Computed values

Compound, Space group, Theory, Remark, Result
MgTaC2O5, C2/m, r2SCAN+rVV10, -, volume of the unit cell 474.8 Å³; number of atoms in the cell 36; volume per atom 13.19 Å³
orthorhombic SrNi2Sn2, Fddd, r2SCAN, -, volume of the conventional unit cell 868.8 Å³; number of atoms in the cell 40
orthorhombic ordered Hg0.75Zn0.25S0.5Se0.5, Cmm2, PBEsol, -, conventional cell volume 407.8 Å³; number of atoms in the cell 16; volume per atom 25.49 Å³
trigonal MgCdS2, P3m1, PET-OMAD-S (machine-learned potential), -, unit-cell volume 94.56 Å³; number of formula units Z 1; volume per atom 23.64 Å³
orthorhombic La2Co4MgZn, Amm2, HISS, doubtful: it relaxed to a cell whose proportions differ from the given one's by over 8%, unit cell volume 351.9 Å³; number of formula units Z 2
tetragonal Mo2SiP, P4mm, PBEsol, -, volume of the conventional unit cell 54.37 Å³; number of atoms in the cell 4
tetragonal ordered HoOBr0.6Cl0.4, P4/nmm, r2SCAN+rVV10, -, unit-cell volume (30 atoms) 550.5 Å³; volume per atom 18.35 Å³
Ba2TiSnO6, Fm-3m, PBEsol, -, unit cell volume 532.4 Å³; number of atoms in the cell 40
hexagonal BaPd2, P6/mmm, PBEsol, -, unit cell volume (3 atoms) 74.72 Å³
tetragonal Ta4RuFe3, P4/mmm, r2SCAN+rVV10, -, volume of the unit cell (8 atoms) 117.2 Å³; volume per atom 14.65 Å³
Sn4SbP2, R-3m, PBEsol, -, unit cell volume (hexagonal axes) 515.0 Å³; number of formula units Z 3
monoclinic K2Sr2PuO6, C2/m, r2SCAN+U, -, unit-cell volume 416.7 Å³; number of atoms in the cell 22
tetragonal ThNi, I4_1/amd, PBE, -, cell volume (Z = 8) 345.6 Å³; volume per atom 21.60 Å³
orthorhombic LiPd3H2, Cmmm, r2SCAN, -, cell volume V (Z = 2) 127.6 Å³
CoSnF6, R-3, r2SCAN, -, unit cell volume (hexagonal axes) 320.2 Å³; number of formula units Z 3
CsKSiF6, F-43m, SevenNet-l3i5 (machine-learned potential), -, volume of the unit cell (36 atoms) 665.7 Å³